{"formula": "K3C6O2N8H", "sg": "C2/c", "xc": "r2SCAN", "total spin moment per formula unit [μB]": 0.00}
{"formula": "MgNiSn", "sg": "F-43m", "xc": "r2SCAN", "total spin moment per formula unit [μB]": 0.00}
{"formula": "orthorhombic InLuBaO4", "sg": "Pnma", "xc": "r2SCAN+rVV10", "total spin moment per formula unit [μB]": 0.00}
{"formula": "cubic Zr6Sc2C7", "sg": "Fm-3m", "xc": "r2SCAN", "total spin moment per formula unit [μB]": 0.00}
{"formula": "cubic GaMnPd2", "sg": "Fm-3m", "xc": "r2SCAN", "remark": "another spin order may be lower", "total spin moment per formula unit [μB]": 4.36}
{"formula": "La4As3S", "sg": "Cmmm", "xc": "LDA", "total spin moment per formula unit [μB]": 0.00}
{"formula": "trigonal Mo2PtCuS6", "sg": "P-3m1", "xc": "r2SCAN+rVV10", "remark": "the magnetic order is undecided", "total spin moment per formula unit [μB]": 0.00}
{"formula": "tetragonal HgCsO", "sg": "I4/mmm", "xc": "r2SCAN+rVV10", "total spin moment per formula unit [μB]": 0.00}